Computed values

| formula | space group | theory | result |
|---|---|---|---|
| La3Ag3AuSn4 | Cm | PBEsol | cell volume V 535.5 Å³; number of formula units Z 2 |
| Al3GaN4 | P63mc | PET-MAD-S 1.6+D3(BJ) (machine-learned potential) | cell volume V 168.9 Å³; number of atoms in the cell 16 |
| BiPdSe | #198 | PBEsol | cell volume V (12 atoms) 265.0 Å³ |
| Ag2Cu2La | #139 | r2SCAN | cell volume V (10 atoms) 193.1 Å³; volume per atom 19.31 Å³ |
| GaAlSc4Y2N8 | #1 | PBEsol | cell volume V 184.8 Å³; number of atoms in the cell 16; volume per atom 11.55 Å³ |
| Ta2CO | #123 | HSE06 | cell volume V (4 atoms) 43.54 Å³ |
| FeOF | #88 | r²SCAN+U | cell volume V (Z = 16) 534.2 Å³; volume per atom 11.13 Å³ |
| Co3IrY2 | #166 | PET-OMat-S (machine-learned potential) | cell volume V (hexagonal axes) 286.9 Å³; number of atoms in the cell 18 |